Calculated properties

r²SCAN+rVV10 predicts that PdCo₃SiGe₃ [Cm, no. 8] (-1.6% biaxial strain in the (100) plane) has a theoretical energy band gap of 0.0 eV.

HSE06 gives Na₂Mg₃SnAs₄ [Cm, no. 8] a theoretical energy band gap of 0.3 eV.

HSE06 predicts that cubic perovskite BaFeO₃ (+2.4% uniaxial strain along [001]) has a theoretical energy band gap of 0.0 eV.

HSE06 predicts that TlMgInCl₆ [P-31c, no. 163] has a theoretical energy band gap of 4.2 eV.